HSE06 with spin–orbit coupling predicts that n-type carriers in tetragonal AgIn₂SbTe₂ (I4̄m2) has a Seebeck coefficient α for a doping density of 1e+18/cm³ at 900 K of -162 uV/K and a Seebeck coefficient α for a doping density of 1e+19/cm³ at 900 K of -138 uV/K.